Calculated properties

We ran DFT-r2SCAN on P2Se2O9 (Cc) and found that its powder d is 3.62 pm/V, its largest d with pump and harmonic polarised alike is 5.69 pm/V and its Miller ratio is 0.138 pm/V.

When Sr2BiGaS5 (Cmc2_1) is calculated with DFT-r2SCAN, the powder d is 4.91 pm/V, the largest d with pump and harmonic polarised alike is 8.55 pm/V and the Miller ratio is 0.034 pm/V.